{"compound": "GaAl3O6", "space_group": "R3", "method": "DFT-PBE", "unit cell volume (hexagonal axes) [Å³]": 272.3, "number of formula units Z": 3}
{"compound": "BiAlTeCl₄", "space_group": "I4̄", "method": "DFT-r2SCAN", "unit cell volume (56 atoms) [Å³]": 1784, "volume per atom [Å³]": 31.86}
{"compound": "GdCdAsO", "space_group": "P4/nmm", "method": "DFT-r2SCAN", "unit cell volume (Z = 2) [Å³]": 154.7}
{"compound": "HfSnMnN", "space_group": "Cmcm", "method": "r²SCAN+rVV10", "unit cell volume [Å³]": 278.3, "number of atoms in the cell": 16, "volume per atom [Å³]": 17.40}
{"compound": "Sn₂SiGe₃", "space_group": "Cm", "method": "PET-OMat-S (machine-learned potential)", "unit cell volume (Z = 2) [Å³]": 326.7}
{"compound": "La₃Ru₂Cu", "space_group": "P4/mmm", "method": "DFT-r2SCAN", "unit cell volume (Z = 1) [Å³]": 138.2}
{"compound": "Bi₃Te₂Se", "space_group": "P3m1", "method": "PET-OMat-S+D3(BJ) (machine-learned potential)", "unit cell volume [Å³]": 388.8, "number of atoms in the cell": 12}
{"compound": "Sc2CI2", "space_group": "P-3m1", "method": "rev-vdW-DF2", "unit cell volume [Å³]": 114.5, "number of formula units Z": 1}
{"compound": "Ba₃WO₆ (tribarium tungstate)", "space_group": "I4₁/a", "method": "r²SCAN+U", "unit cell volume [Å³]": 2603, "number of atoms in the cell": 160}
{"compound": "Sc4AsPSb2", "space_group": "P4/mmm", "method": "DFT-HSE06", "unit cell volume [Å³]": 179.9, "number of atoms in the cell": 8}
{"compound": "Ag3AsS4", "space_group": "Pmn21", "method": "DFT-r2SCAN", "unit cell volume [Å³]": 360.1, "number of atoms in the cell": 16}
{"compound": "KBiSnBr6", "space_group": "P42nm", "method": "r²SCAN+rVV10", "unit cell volume (18 atoms) [Å³]": 671.0}